Calculated properties

| crystal | symmetry | functional | average hole effective mass [m_0] |
|---|---|---|---|
| GdBiS3 | Pnma | r2SCAN+rVV10, without spin-orbit coupling, averaged at 300 K, over all directions | 0.80 |
| Cu2BeSnTe4 | I-4 | r2SCAN+rVV10, averaged at 300 K | 0.42 |